Calculations on Be (P63/mmc) with r²SCAN yield a ρ0 × λ (∥ c) of 25.26 10⁻¹⁶ Ω m².
Calculations on L12 YIn3 ((001)-plane biaxial strain: -1.5%) with GGA-PBEsol yield a ρ0 × λ (∥ c) of 11.96 10⁻¹⁶ Ω m², an elastic strain energy of 4.780 meV per atom and an average of the two in-plane principal stresses (tension taken as positive) of -2.071 GPa.
With r²SCAN, we obtain for α-ThSi2-type LaSi2 (I41/amd) a ρ0 × λ (∥ c) of 14.67 10⁻¹⁶ Ω m².
With r²SCAN, we obtain for TaAs (P-62m) a ρ0 × λ (∥ c) of 36.09 10⁻¹⁶ Ω m².
With PBE+D3, we obtain for hcp Zn (P63/mmc) a ρ0 × λ (∥ c) of 7.333 10⁻¹⁶ Ω m².
Calculations on AlB2-type ZrB2 (at 5 GPa) with GGA-PBEsol yield a ρ0 × λ (∥ c) of 24.04 10⁻¹⁶ Ω m².
With r²SCAN, we obtain for hexagonal close-packed Re (at 2.5 GPa) a ρ0 × λ (∥ c) of 4.551 10⁻¹⁶ Ω m².
With GGA-PBEsol, we obtain for hexagonal ReB2 (P6_3/mmc) a ρ0 × λ (∥ c) of 6.176 10⁻¹⁶ Ω m².